{"compound": "tetragonal Ta7Si", "space_group": "I4/mmm, no. 139", "method": "PBEsol", "volume of the unit cell [Å³]": 274.9, "number of atoms in the cell": 16}
{"compound": "tetragonal Y6AlSn", "space_group": "P4/mmm, no. 123", "method": "PBEsol", "volume of the unit cell (Z = 1) [Å³]": 212.0, "volume per atom [Å³]": 26.50}